{"compound": "Ac3InGa5O14", "space_group": "P321", "method": "r²SCAN", "plasma frequency [eV]": 0.58, "root-mean-square Fermi velocity [×10⁵ m/s]": 0.61, "resistivity–mean free path product (ρλ) [×10⁻¹⁶ Ω m²]": 95.0, "ħω_p,min [eV]": 0.49, "largest principal plasma frequency [eV]": 0.74, "ρ × λ (best axis) [×10⁻¹⁶ Ω m²]": 61.2}
{"compound": "CaMg2Sb2", "space_group": "P-3m1", "method": "r2SCAN+SOC", "remark": "The undoped crystal's own electrons and holes change the coefficient by 10 μV/K or more up to 10¹⁸ per cm³ at 900 K, and the second set's often at heavier doping and lower temperature too. Those values hang on the gap, and on giving electrons and holes the same relaxation time. r2SCAN usually makes a gap too narrow. HSE06 gives these bands a gap of 1.14 eV", "undoped a-axis Seebeck coefficient at 600 K [μV/K]": -471, "undoped a-axis Seebeck coefficient at 900 K [μV/K]": -347, "Seebeck coefficient along c at zero doping and T = 600 K [μV/K]": 655, "Seebeck coefficient along c at zero doping and T = 900 K [μV/K]": 430}
{"compound": "InSiO", "space_group": "R-3m", "method": "MACE-MPA-0 (machine-learned potential)", "remark": "without LO-TO splitting", "highest optical phonon frequency at Γ [cm^-1]": 389}
{"compound": "Zr6SbN", "space_group": "R-3", "method": "r²SCAN", "Zr 4d projected DOS at the Fermi level (states/eV per Zr atom)": 0.85, "Sb 5s projected DOS at the Fermi level (states/eV per Sb atom)": 0.016, "Sb 5p projected DOS at the Fermi level (states/eV per Sb atom)": 0.061, "N 2p projected DOS at the Fermi level (states/eV per N atom)": 0.086}
{"compound": "RuRhPt6", "space_group": "C2/m", "method": "r²SCAN", "Ru 4d projected DOS at the Fermi level (states/eV per Ru atom)": 1.84, "Rh 4d projected DOS at the Fermi level (states/eV per Rh atom)": 1.65, "Pt 5d projected DOS at the Fermi level (states/eV per Pt atom)": 1.09}
{"compound": "K2NaAlF6", "space_group": "Fm-3m", "system": "electrons", "method": "r2SCAN+SOC", "Seebeck coefficient S at T = 900 K and doping concentration 1e+18 cm⁻³ [μV/K]": -556, "Seebeck coefficient S at T = 900 K and doping concentration 1e+19 cm⁻³ [μV/K]": -360, "Seebeck coefficient S at T = 900 K and doping concentration 1e+20 cm⁻³ [μV/K]": -174}
{"compound": "Cu2AsPO7", "space_group": "Cm", "method": "r2SCAN and HSE06", "remark": "signs depend on the cell's orientation", "piezoelectric stress coefficient e11 [C/m2]": -0.16, "piezoelectric stress coefficient e12 [C/m2]": -0.15, "piezoelectric stress coefficient e13 [C/m2]": -0.02, "piezoelectric stress coefficient e15 [C/m2]": -0.04, "piezoelectric stress coefficient e24 [C/m2]": -0.06, "piezoelectric stress coefficient e26 [C/m2]": -0.15}
{"compound": "PtNi3Si5", "space_group": "P3m1", "system": "neutral Ni vacancy (VNi) (next to 1 Pt and 7 Si), 36 atoms per supercell, pure elements as reference", "method": "MACE-MPA-0 (machine-learned potential)", "ΔEf [eV]": 2.00}
{"compound": "Li2CuF5", "space_group": "C2/c", "method": "r²SCAN", "magnetization M [μB/atom]": 0.00}
{"compound": "Mg2ZnO3", "space_group": "Cc", "method": "HSE06", "calculated band-gap energy [eV]": 4.14}
{"compound": "(100) Pd7InGe2 surface", "space_group": "I4/mmm", "system": "4.0-Å-thick slab", "method": "rev-vdW-DF2", "work function [eV]": 4.79}
{"compound": "P-6m2 InSe(0001) on P63mc CdS(10-10)", "method": "r2SCAN+rVV10", "work of separation W_sep [J/m2]": 0.33, "minimum distance across the interface d_min [angstrom]": 3.00, "dipole-induced potential shift at the interface [eV]": -0.81}